Calculated properties

Crystal	Space group	Case	Method	Result	measured
CeRh3	Pm-3m	-	r²SCAN	density ρ 11.37 g/cc; energy relative to the most stable decomposition products -71 meV/atom; E_coh per atom 5.73 eV per atom; N(EF) 0.78 per eV per atom	-
Mg2NiPtSn2	P-4m2	-	r²SCAN	density ρ 7.57 g/cc; energy relative to the most stable decomposition products 17 meV/atom; E_coh per atom 3.87 eV per atom; N(EF) 0.44 per eV per atom	-
AlVO4	Imma	no spin	r2SCAN+U	density ρ 4.12 g/cc	-
ZnFe2TcO6	R32	-	r²SCAN	density ρ 5.95 g/cc; energy relative to the most stable decomposition products 32 meV/atom; E_coh per atom 5.05 eV per atom	-
AgSn3Te4	Pm-3m	-	r2SCAN+rVV10	density ρ 6.85 g/cc; energy relative to the most stable decomposition products 41 meV/atom; E_coh per atom 3.15 eV per atom; N(EF) 0.41 per eV per atom	-
TlSrPS4	Pnma	-	r2SCAN+rVV10	density ρ 4.23 g/cc; energy relative to the most stable decomposition products -19 meV/atom; E_coh per atom 3.98 eV per atom	-
MgRuGe	I4mm	-	r2SCAN+rVV10	density ρ 7.29 g/cc; energy relative to the most stable decomposition products 30 meV/atom; E_coh per atom 4.52 eV per atom; N(EF) 0.10 per eV per atom	-
Ag2CO3	P3	-	PBE+D3	density ρ 5.84 g/cc	Ag2CO3 (monoclinic, P21/m): density = 6.077 g/cm³ (293 K)
ReAlSi	P4/mmm	-	GGA-PBE	density ρ 9.72 g/cc; energy relative to the most stable decomposition products 58 meV/atom; E_coh per atom 5.68 eV per atom; N(EF) 0.11 per eV per atom	-
LiPO2F2	P42mc	-	r²SCAN	density ρ 2.24 g/cc; energy relative to the most stable decomposition products 24 meV/atom; E_coh per atom 4.72 eV per atom	-
α-LiAlSi2O6	-	-	GGA-PBE	density ρ 3.07 g/cc; energy relative to the most stable decomposition products 35 meV/atom; E_coh per atom 6.05 eV per atom	density = 3.18 g/cm³ (spodumene, natural gem)
Mg2NCl	P63/mmc	-	r²SCAN	density ρ 2.92 g/cc; energy relative to the most stable decomposition products 5 meV/atom; E_coh per atom 3.76 eV per atom	-
LaCoSi2	Cmcm	-	r²SCAN	density ρ 5.89 g/cc; energy relative to the most stable decomposition products 26 meV/atom; E_coh per atom 5.18 eV per atom; N(EF) 0.49 per eV per atom	-
rock-salt ZrN	Fm-3m	-	r²SCAN	density ρ 7.25 g/cc; energy relative to the most stable decomposition products -76 meV/atom; E_coh per atom 7.18 eV per atom; N(EF) 0.32 per eV per atom	density = 7.32 g/cm³ (fcc), cohesive energy = 7.52 eV per atom (NaCl type)
HoOsB2	Pnma	-	GGA-PBE	density ρ 12.61 g/cc; energy relative to the most stable decomposition products -2 meV/atom; N(EF) 0.42 per eV per atom	-
BaCd2P2	Pnma	-	r²SCAN	density ρ 5.56 g/cc; energy relative to the most stable decomposition products 27 meV/atom; E_coh per atom 2.92 eV per atom	-